When SnAuNd (space group P6₃mc, #186) is calculated with r²SCAN, the states at the Fermi level per eV per atom of its element (Nd 5d) is 0.29, the states at the Fermi level per eV per atom of its element (Au 5d) is 0.032, the states at the Fermi level per eV per atom of its element (Sn 5s) is 0.004 and the states at the Fermi level per eV per atom of its element (Sn 5p) is 0.076. We ran r²SCAN on Zn₂Cu₃Ta (space group P4/mmm, #123) and found that its formation energy is -0.05 eV/atom.